## CsRb3S2 (cesium rubidium sulfide) (space group P-4m2)
SevenNet-0 (machine-learned potential) results
remark: without LO-TO splitting
highest Γ-point phonon frequency: 144 cm^-1

## MoMn2Pt (space group P4/mmm), on the lattice of CrMn2Pt
PBEsol results
softest optical mode frequency at q = 0 (negative if unstable): 128.4 cm^-1

## Nb4AuAlC2 (niobium gold aluminum carbide) (space group P-6m2)
r2SCAN results
heat of formation: -0.5 eV atom⁻¹

## AgInTeSe (space group Cc), point defect Fe_In, under the most favorable growth conditions for the defect
r2SCAN+rVV10 with HSE06 band edges results
formation energy in the 0 charge state with the Fermi level at the valence band maximum: 0.49 eV
formation energy in the -1 charge state with the Fermi level at the valence band maximum: 1.26 eV
formation energy in the -2 charge state with the Fermi level at the valence band maximum: 3.12 eV